First-principles data

melt-quenched amorphous C (3.079 g/cc)
functional: r2SCAN+rVV10
remark: a learned potential made the glass
harmonic heat capacity (100 K): 0.0497 J/(g K)
harmonic heat capacity (150 K): 0.153 J/(g K)
harmonic heat capacity (200 K): 0.301 J/(g K)
harmonic heat capacity (250 K): 0.470 J/(g K)
harmonic heat capacity (300 K): 0.645 J/(g K)
harmonic heat capacity (400 K): 0.962 J/(g K)

melt-quenched amorphous Zr0.46Hf0.31Ta0.23O2.115
functional: r2SCAN+rVV10
remark: a learned potential made the glass
harmonic heat capacity (100 K): 0.137 J/(g K)
harmonic heat capacity (150 K): 0.209 J/(g K)
harmonic heat capacity (200 K): 0.265 J/(g K)
harmonic heat capacity (250 K): 0.307 J/(g K)
harmonic heat capacity (300 K): 0.338 J/(g K)
harmonic heat capacity (400 K): 0.377 J/(g K)

melt-quenched amorphous Ge0.27As0.23Se0.44S0.06
functional: r2SCAN+rVV10
remark: a learned potential made the glass
harmonic heat capacity (500 K): 0.331 J/(g K)
harmonic heat capacity (600 K): 0.334 J/(g K)

amorphous Zr55Ta21Al17Lu7 oxide
functional: r2SCAN+rVV10
remark: a learned potential made the glass
harmonic heat capacity (500 K): 0.481 J/(g K)
harmonic heat capacity (600 K): 0.498 J/(g K)

amorphous Zn68W20In12 oxide
functional: r2SCAN+rVV10
remark: a learned potential made the glass
harmonic heat capacity (500 K): 0.467 J/(g K)
harmonic heat capacity (600 K): 0.481 J/(g K)

amorphous Al49Si28Hf23 oxynitride with 43% N
functional: r2SCAN+rVV10
remark: a learned potential made the glass
harmonic heat capacity (500 K): 0.602 J/(g K)
harmonic heat capacity (600 K): 0.635 J/(g K)

amorphous P9Se51Te40
functional: r2SCAN+rVV10
remark: a learned potential made the glass
harmonic heat capacity (100 K): 0.199 J/(g K)
harmonic heat capacity (150 K): 0.227 J/(g K)
harmonic heat capacity (200 K): 0.241 J/(g K)
harmonic heat capacity (250 K): 0.249 J/(g K)
harmonic heat capacity (300 K): 0.253 J/(g K)
harmonic heat capacity (400 K): 0.258 J/(g K)

a-Co0.62Fe0.19Si0.05B0.14
functional: r2SCAN
remark: a learned potential made the glass
harmonic heat capacity (100 K): 0.232 J/(g K)
harmonic heat capacity (150 K): 0.327 J/(g K)
harmonic heat capacity (200 K): 0.382 J/(g K)
harmonic heat capacity (250 K): 0.415 J/(g K)
harmonic heat capacity (300 K): 0.437 J/(g K)
harmonic heat capacity (400 K): 0.461 J/(g K)

melt-quenched amorphous AlSiBOxNy (Al:Si:B = 64:25:11, O:N = 61:39)
functional: r2SCAN+rVV10
remark: a learned potential made the glass
harmonic heat capacity (100 K): 0.214 J/(g K)
harmonic heat capacity (150 K): 0.383 J/(g K)
harmonic heat capacity (200 K): 0.534 J/(g K)
harmonic heat capacity (250 K): 0.662 J/(g K)
harmonic heat capacity (300 K): 0.767 J/(g K)
harmonic heat capacity (400 K): 0.919 J/(g K)

melt-quenched amorphous Si0.78C0.13N0.09 (2.483 g/cc)
functional: r2SCAN+rVV10
remark: a learned potential made the glass
harmonic heat capacity (100 K): 0.253 J/(g K)
harmonic heat capacity (150 K): 0.424 J/(g K)
harmonic heat capacity (200 K): 0.559 J/(g K)
harmonic heat capacity (250 K): 0.659 J/(g K)
harmonic heat capacity (300 K): 0.733 J/(g K)
harmonic heat capacity (400 K): 0.829 J/(g K)

melt-quenched amorphous Hf0.36Al0.33Si0.31O1.835
functional: r2SCAN+rVV10
remark: a learned potential made the glass
harmonic heat capacity (100 K): 0.158 J/(g K)
harmonic heat capacity (150 K): 0.246 J/(g K)
harmonic heat capacity (200 K): 0.319 J/(g K)
harmonic heat capacity (250 K): 0.378 J/(g K)
harmonic heat capacity (300 K): 0.425 J/(g K)
harmonic heat capacity (400 K): 0.490 J/(g K)

melt-quenched amorphous Hf0.83Ti0.09Ta0.08O2.04
functional: r2SCAN+rVV10
remark: a learned potential made the glass
harmonic heat capacity (100 K): 0.119 J/(g K)
harmonic heat capacity (150 K): 0.178 J/(g K)
harmonic heat capacity (200 K): 0.224 J/(g K)
harmonic heat capacity (250 K): 0.259 J/(g K)
harmonic heat capacity (300 K): 0.285 J/(g K)
harmonic heat capacity (400 K): 0.318 J/(g K)

melt-quenched amorphous BSiAlOxNy (B:Si:Al = 64:19:17, O:N = 95:5)
functional: r2SCAN+rVV10
remark: a learned potential made the glass
harmonic heat capacity (100 K): 0.308 J/(g K)
harmonic heat capacity (150 K): 0.465 J/(g K)
harmonic heat capacity (200 K): 0.605 J/(g K)
harmonic heat capacity (250 K): 0.728 J/(g K)
harmonic heat capacity (300 K): 0.835 J/(g K)
harmonic heat capacity (400 K): 1.01 J/(g K)

amorphous Si68N24O8 at 2.502 g/cm³
functional: r2SCAN+rVV10
remark: a learned potential made the glass
harmonic heat capacity (500 K): 0.896 J/(g K)
harmonic heat capacity (600 K): 0.937 J/(g K)

melt-quenched amorphous Ge0.32As0.13Se0.55
functional: r2SCAN+rVV10
remark: a learned potential made the glass
harmonic heat capacity (500 K): 0.320 J/(g K)
harmonic heat capacity (600 K): 0.322 J/(g K)

melt-quenched amorphous SiCaOxNy (Si:Ca = 79:21, O:N = 68:32)
functional: r2SCAN+rVV10
remark: a learned potential made the glass
harmonic heat capacity (500 K): 0.932 J/(g K)
harmonic heat capacity (600 K): 0.991 J/(g K)

melt-quenched amorphous Al0.41Si0.35Ba0.24O1.555
functional: r2SCAN+rVV10
remark: a learned potential made the glass
harmonic heat capacity (500 K): 0.673 J/(g K)
harmonic heat capacity (600 K): 0.708 J/(g K)

melt-quenched amorphous La0.61Zr0.39O1.695
functional: r2SCAN+rVV10
remark: a learned potential made the glass
harmonic heat capacity (500 K): 0.421 J/(g K)
harmonic heat capacity (600 K): 0.431 J/(g K)

melt-quenched amorphous Zn0.8Ge0.2O1.2
functional: r2SCAN+rVV10
remark: a learned potential made the glass
harmonic heat capacity (500 K): 0.575 J/(g K)
harmonic heat capacity (600 K): 0.593 J/(g K)

melt-quenched amorphous Hf0.46La0.39Zr0.15O1.805
functional: r2SCAN+rVV10
remark: a learned potential made the glass
harmonic heat capacity (100 K): 0.141 J/(g K)
harmonic heat capacity (150 K): 0.205 J/(g K)
harmonic heat capacity (200 K): 0.252 J/(g K)
harmonic heat capacity (250 K): 0.286 J/(g K)
harmonic heat capacity (300 K): 0.310 J/(g K)
harmonic heat capacity (400 K): 0.340 J/(g K)

melt-quenched amorphous Nb0.93La0.07O2.43
functional: r2SCAN+rVV10
remark: a learned potential made the glass
harmonic heat capacity (500 K): 0.560 J/(g K)
harmonic heat capacity (600 K): 0.580 J/(g K)

a-Co0.44Fe0.16Ta0.15P0.25
functional: r2SCAN
remark: a learned potential made the glass
harmonic heat capacity (100 K): 0.181 J/(g K)
harmonic heat capacity (150 K): 0.248 J/(g K)
harmonic heat capacity (200 K): 0.285 J/(g K)
harmonic heat capacity (250 K): 0.307 J/(g K)
harmonic heat capacity (300 K): 0.321 J/(g K)
harmonic heat capacity (400 K): 0.336 J/(g K)

melt-quenched amorphous Si0.59N0.36B0.05 (2.596 g/cc)
functional: r2SCAN+rVV10
remark: a learned potential made the glass
harmonic heat capacity (100 K): 0.223 J/(g K)
harmonic heat capacity (150 K): 0.386 J/(g K)
harmonic heat capacity (200 K): 0.523 J/(g K)
harmonic heat capacity (250 K): 0.633 J/(g K)
harmonic heat capacity (300 K): 0.721 J/(g K)
harmonic heat capacity (400 K): 0.846 J/(g K)

amorphous Fe51Ge49
functional: r2SCAN
remark: a learned potential made the glass; some cells are partly ordered
harmonic heat capacity (500 K): 0.380 J/(g K)
harmonic heat capacity (600 K): 0.383 J/(g K)